DFT results

We ran DFT (r2SCAN) on Na4P4O8N4H4·2H2O (C2/c) and found that its number of 1s electrons per hydrogen atom in filled states is 0.4 and its band center ε_1s − E_VBM of occupied H states is -6.92 eV. We ran DFT (r2SCAN) on MoZrN2 (Pnma) and found that its modulus of rigidity is 161 GPa, its elastic modulus (E) is 407 GPa, its negative ratio of transverse to axial strain is 0.27, its ρ_calc is 8.11 g/cc, its K is 290 GPa and its elastic anisotropy (universal index) is 0.17. We ran DFT (r2SCAN) on AlTiNi2 (Fm-3m) and found that its volume per atom is 12.5 Å3/atom. We ran r²SCAN+rVV10 on SnGeS2 (Pmn2_1) and found that its conduction-band mass along the layers is 0.35 m₀, its m_e* (DOS) is 0.65 m₀, its 300 K effective density of conduction-band states N_C is 1.3e+19 cm^-3, its energy of the next conduction band above the lowest one is 0.50 eV, its effective hole mass is 0.46 m₀ and its in-plane hole mass is 0.33 m₀. When CsRb3K2As2 (P3m1) (at 3 GPa) is calculated with PET-OMAD-S (machine-learned potential), the frequency of the lowest Γ-point optical mode (negative values denote imaginary frequencies) is 42.94 cm-1. When CrGaCoO4 (P4_122) is calculated with r²SCAN+U shifted to the HSE06 gap, the long-wavelength refractive index is 2.06, the ε_∞ is 4.23, the n(589 nm) is 2.11, the long-wavelength refractive-index anisotropy is 0.017, the birefringence Δn at 589 nm is 0.023 and the V_d is 27. We ran r²SCAN+rVV10 on UThRb2S6 (P2_1/c) and found that its V_zz(Rb) is 0.99 ×10²¹ V/m², its EFG asymmetry parameter η at the Rb site is 0.98, its Rb quadrupolar coupling magnitude is 3.19 MHz, its position of the highest-frequency peak in the rubidium NQR spectrum is 1.83 MHz, its V_zz(Th) is 1.15 ×10²¹ V/m² and its EFG asymmetry parameter η at the Th site is 0.72. When BeAl2SiN4 (I-42m) is calculated with hybrid DFT (HSE06), the ε_∞ is 4.21, the refr. index is 2.05, the birefringence is 0.000, the reflectance R (hν < E_g) is 0.119 and the electronic contribution to the polarizability is 9.29 Å³ per formula unit.